Computed values

* NiAsO3 [P-31m]: r²SCAN+U magnetic moment per formula unit 0.00 μB
* C15 LaRu2 [Fd-3m, cubic]: DFT-r2SCAN (remark: in its own antiferromagnetic order) total magnetic moment per formula unit 0.00 Bohr magnetons
* M-YTaO4 [C2/c, monoclinic]: DFT-r2SCAN net magnetic moment 0.00 μB/formula unit
* Fe3Pt [Pm-3n, cubic]: DFT-PBE total spin moment per formula unit 8.71 μB
* LaAgTa2O7 [Imma]: DFT-r2SCAN magnetic moment 0.00 μB/formula unit
* NaFe2F6 [P42nm, tetragonal]: r²SCAN+U total magnetic moment per formula unit 1.00 μB
* Ta2W2As [P4/nmm, tetragonal]: DFT-r2SCAN magnetic moment per formula unit 0.00 μB
* Ba5Se4 [I4/m, tetragonal]: r²SCAN+rVV10 net magnetic moment 0.00 μB/formula unit
* Ba2MnRuO6 [R-3m, rhombohedral]: DFT-r2SCAN (remark: the magnetic order is undecided) net moment per formula unit 1.0 μB
* Ta6VFe [Cmmm, orthorhombic]: DFT-PBEsol net magnetic moment 0.10 μB per formula unit
* FeNiAs2 [P21/m, monoclinic]: DFT-r2SCAN magnetic moment 0.00 μB per formula unit
* Si3BrCl6 [R-3, rhombohedral]: r²SCAN+D4 net magnetic moment 0.00 μB per formula unit
* MoCu2Al [F-43m, cubic]: DFT-PBE (remark: another spin order may be lower) magnetic moment 1.33 μB per formula unit
* Cu2MgO4 [I41/a, tetragonal]: DFT-r2SCAN total spin moment 0.00 μB/formula unit
* alpha-MnTe [P63/mmc]: DFT-HSE06 total magnetic moment per formula unit 0.00 μB
* LiZnFeF6 [P321, trigonal]: r²SCAN+U total spin moment 0.00 μB per formula unit
* Ba2Ca2MnCoN4 [Cm, monoclinic]: DFT-PBEsol (remark: another spin order may be lower) net magnetic moment 2.12 μB per formula unit
* CrP2N5 [P4/nmm, tetragonal]: r²SCAN+rVV10 magnetic moment 0.00 μB/formula unit
* V4FeNi [P4/mmm, tetragonal]: DFT-r2SCAN (remark: doubtful; another spin order may be lower) total magnetic moment 1.72 μB per formula unit
* LaTiSi [I4/mmm]: DFT-PBE net magnetic moment 0.00 μB/formula unit
* Mg4HfN4 [P1, triclinic]: DFT-r2SCAN magnetic moment 0.00 μB per formula unit
* Ce2NiRh3 [R-3m]: r²SCAN+rVV10 magnetic moment per formula unit 0.00 μB
* PaPt2Ga [P63/mmc]: DFT-r2SCAN magnetic moment 0.00 μB/formula unit
* NaLiV2O6 [R3, rhombohedral]: DFT-r2SCAN magnetic moment 0.00 μB/formula unit
* Na3ZnH5 [I4/mcm, tetragonal]: DFT-r2SCAN magnetic moment per formula unit 0.00 μB
* Cu3Au-type CrPt3: DFT-r2SCAN magnetic moment 3.02 μB/formula unit
* ZnAl2O4 spinel: r²SCAN0 magnetic moment 0.00 μB per formula unit
* Rb2Au7 [P-3m1]: DFT-r2SCAN magnetic moment 0.00 μB per formula unit
* Sr2CrO3 [Immm, orthorhombic]: DFT-r2SCAN total spin moment 0.00 μB per formula unit
* ZrTiGeSi3 [Pmma, orthorhombic]: DFT-r2SCAN magnetic moment per formula unit 0.00 μB
* Ba12Cr10O25(BO3)2 [P-6]: r²SCAN+U total magnetic moment 0.00 μB per formula unit
* CdMnTe2 [P3m1, trigonal]: DFT-HSE06 (remark: not the ground state) total magnetic moment 5.0 μB/formula unit